{"compound": "tetragonal Hf2PdCu", "space_group": "P4/mmm, tetragonal", "method": "r2SCAN+SOC", "electronic density of states near the Fermi level (within about 0.2 eV) [states/eV per atom]": 0.836, "average Fermi velocity [10⁵ m/s]": 3.348}
{"compound": "tetragonal VW2GeSi5", "space_group": "I4mm, tetragonal", "method": "hybrid DFT (HSE06)", "electronic density of states near the Fermi level (within about 0.2 eV) [states/eV per atom]": 0.196}
{"compound": "Hf4AlCN4", "space_group": "I4mm", "method": "DFT (PBEsol)", "electronic density of states near the Fermi level (within about 0.2 eV) [states/eV per atom]": 0.214}
{"compound": "TaMoB", "space_group": "Cmcm", "method": "DFT (PBEsol)", "electronic density of states near the Fermi level (within about 0.2 eV) [states/eV per atom]": 0.369}